Calculated properties

crystal	symmetry	method	result
BaCu	P63/mmc	vdW-DF3-opt2	unit cell volume (Z = 4) 274.2 Å³; volume per atom 34.27 Å³
LaCuP	P-6m2	r2SCAN+rVV10	unit cell volume (Z = 1) 59.61 Å³
GaMgO4Sc	R3m	MACE-MPA-0 (machine-learned potential)	unit cell volume (hexagonal axes, 21 atoms) 243.7 Å³
Nb2Pt2S10V	P-3m1	r2SCAN+D3(BJ)	unit cell volume (Z = 1) 285.1 Å³
Au2BaCa	Fm-3m	PET-MAD-S 1.6 (machine-learned potential)	unit cell volume 449.2 Å³; number of atoms in the cell 16
GaGd3O	Pm-3m	DFT-PBEsol	unit cell volume 103.8 Å³; number of atoms in the cell 5
B2 CoGa	Pm-3m	DFT-PBEsol	unit cell volume 22.90 Å³; number of formula units Z 1
Cu2Zn	P-3m1	rev-vdW-DF2	unit cell volume 37.41 Å³; number of formula units Z 1
cubic perovskite AlLaO3	-	DFT (LDA)	unit cell volume 52.51 Å³; number of atoms in the cell 5; volume per atom 10.50 Å³
PaPtSn	F-43m	DFT-r2SCAN	unit cell volume 298.0 Å³; number of formula units Z 4
Nb2O3	C2/c	SevenNet-l3i5 (machine-learned potential)	unit cell volume 232.1 Å³; number of formula units Z 4
Cl2Cu2O4Sr3	I4/mmm	r2SCANh	unit cell volume (22 atoms) 350.9 Å³